First-principles data

| formula | space group | system | functional | remark | result | experiment |
|---|---|---|---|---|---|---|
| Al1 Au3 Mg2 | Cmmm, No. 65 | - | DFT (r2SCAN) | - | second-order elastic constant C44 54.3 GPa; second-order elastic constant C55 56.2 GPa; second-order elastic constant C66 20.9 GPa | - |
| Na3 Pa4 Rb1 S12 | Im-3, No. 204 | - | r2SCAN+rVV10 shifted to the HSE06 gap | - | 589 nm absorption coefficient due to k-conserving transitions 0.00 per μm; photovoltaic efficiency limit of a 0.5 μm film from direct optical transitions 8.3 % | - |
| TaNb5 | C2/m | - | hybrid DFT (HSE06) | - | lowest zone-center optical phonon frequency (negative if imaginary) 91.90 cm⁻¹ | - |
| dimolybdenum carbide | R-3m, No. 166 | - | DFT (r2SCAN) | - | incompressibility 287 GPa | Mo2C (phase not stated): bulk modulus 307 GPa |
| a-Si0.94Ca0.06O0.277N1.109 | - | - | r2SCAN+rVV10 | a learned potential made the glass | average Ca Born effective charge Z* 2.47 e; average N Born effective charge Z* -2.38 e; average O Born effective charge Z* -2.03 e; average Si Born effective charge Z* 3.25 e | - |
| MgCo3B2 | P6422 | - | DFT (r2SCAN) | - | number of electrons in occupied 3d states per Co atom 7.9; centroid of the occupied Co 3d PDOS (EF = 0) -2.28 eV; number of electrons in occupied 2p states per B atom 2.8; centroid of the occupied B 2p PDOS (EF = 0) -4.47 eV | - |
| Ga6 La1 Y2 | P-31m, No. 162 | Ge-for-Ga substitution, site fraction 1/18 | r2SCAN+SOC | - | density of states within about 0.4 eV of the Fermi energy 0.374 states/eV per atom | - |
| ZrPtZnIn | F-43m | - | DFT (r2SCAN) | - | unit-cell parameter a 6.590 Å; crystal density 10.83 g/cm^3; ⟨dNN⟩ 2.854 Å; minimum interatomic distance 2.854 Å | - |
| Au1 Hf1 Si1 | Pnma, No. 62 | - | DFT (r2SCAN) | - | EFG tensor eigenvalue Vzz for Hf -7.15 ×10²¹ V/m²; (Vxx − Vyy)/Vzz at the Hf site 0.68; absolute value of eQV_zz/h at the hafnium nucleus 583 MHz; highest pure quadrupole resonance frequency of hafnium 119 MHz; EFG tensor eigenvalue Vzz for Si 2.83 ×10²¹ V/m²; (Vxx − Vyy)/Vzz at the Si site 0.31 | - |
| amorphous 72HfO2·28SrO | - | - | r2SCAN+rVV10 | a learned potential made the glass | minimum thermal conductivity at 300 K (Cahill-Pohl model) 0.78 W/m-K; Cahill-Pohl lower limit to the thermal conductivity at high T 0.85 W/m-K; speed of sound (longitudinal) 4.38 km/s; transverse sound velocity vt 2.24 km/s | - |
| O4 Pt1 Ru1 | Cmmm, No. 65 | - | DFT (r2SCAN) | - | incompressibility 264 GPa | - |
| TiN (001)/corundum-type Al2O3 (01−12) interface | - | - | r2SCAN+rVV10 | - | interlayer distance at the interface 2.16 Å | - |
| In1 Zn1 | Pm-3m, No. 221 | - | DFT (r2SCAN) | - | mean Bader charge on zinc atoms -0.09 e; mean Bader charge on indium atoms 0.09 e | - |
| Cr1 Cu1 S4 V1 | Imma, No. 74 | - | r2SCAN, from the optical spectrum | - | plasma frequency of the conduction electrons 1.65 eV | - |
| Al1 Ga1 S3 | Cc, No. 9 | - | DFT (r2SCAN) | - | main Raman peak position 228 cm⁻¹; percent area of the most intense Raman band 51; scattering efficiency of the most intense Raman band 780 ×10⁻⁹ per cm per sr; differential Raman cross section per unit volume summed over all lines 1500 ×10⁻⁹ per cm per sr; directionally averaged high-frequency permittivity 4.95 | - |
| Ga1 Ir2 Sb1 Ta2 | I-42d, No. 122 | - | DFT (r2SCAN) | - | maximum longitudinal piezoelectric modulus e 0.45 C/m²; largest longitudinal piezoelectric charge coefficient 2.4 pC/N; maximum shear piezoelectric charge constant 4.2 pC/N; abs(dh) 0.0 pC/N; largest longitudinal open-circuit electric field per unit uniaxial stress 10.6 mV m/N; largest squared thickness coupling factor 0.3 % | - |
| GeTe | P213 | - | r2SCAN+rVV10 | - | ΔHf -0.03 eV atom⁻¹ | GeTe (R3m): formation enthalpy -32.64 kJ/mol (298 K) |
| Co2 Gd2 Ge5 Si1 | Amm2, No. 38 | - | HISS | - | average volume per atom 16.9 Å³ per atom | - |
| Bi2 Pt4 Sb2 Ti3 | I-42m, No. 121 | (101) surface plane, Pt termination above Sb, from the bulk band edges | hybrid DFT (HSE06) | - | valence band maximum below the vacuum level 4.81 eV | - |
| Be1 Li1 P1 | P4/nmm, No. 129 | negative charge carriers (e⁻) | HSE06 + spin-orbit coupling | - | Seebeck coefficient α for a doping density of 1e+18/cm³ at 900 K -548 uV/K; Seebeck coefficient α for a doping density of 1e+19/cm³ at 900 K -353 uV/K; Seebeck coefficient α for a doping density of 1e+20/cm³ at 900 K -187 uV/K; Seebeck coefficient α for a doping density of 1e+21/cm³ at 900 K -135 uV/K | - |
| Sr3MgTa2O9 | P-3m1 | - | DFT (r2SCAN) | has imaginary modes | ion-clamped dielectric constant 4.02; ionic dielectric constant ε_ion 38.5; refr. index 2.00; birefringence magnitude 0.023; reflectance in the transparent region below the gap 0.112; electronic polarizability 23.1 Å³ per formula unit | - |
| Ag3 In2 Y4 | C2/m, No. 12 | - | DFT (r2SCAN) | - | EFG tensor eigenvalue Vzz for In 3.03 ×10²¹ V/m²; (Vxx − Vyy)/Vzz at the In site 0.14; absolute value of eQV_zz/h at the indium nucleus 56.6 MHz; highest pure quadrupole resonance frequency of indium 9.41 MHz | - |
| Ag3 As1 Se4 | I-42m, No. 121 | negative charge carriers (e⁻) | r2SCAN + spin-orbit coupling | The undoped crystal's own electrons and holes change the coefficient by 10 μV/K or more up to 10¹⁸ per cm³ at 300 K, up to 10¹⁹ at 600 K and up to 10²⁰ at 900 K, and the second set's often at heavier doping and lower temperature too. Those values hang on the gap, and on giving electrons and holes the same relaxation time. r2SCAN usually makes a gap too narrow. HSE06 gives these bands a gap of 0.56 eV | Seebeck coefficient α for a doping density of 1e+18/cm³ at 600 K -65 uV/K; Seebeck coefficient α for a doping density of 1e+19/cm³ at 600 K -107 uV/K; Seebeck coefficient α for a doping density of 1e+20/cm³ at 600 K -119 uV/K | - |
| Cu2 Si1 Te4 | P-42m, No. 111 | - | r2SCAN+rVV10 | - | λ at the reflectance dip 610 nm; reflectance at the dip 17 % | - |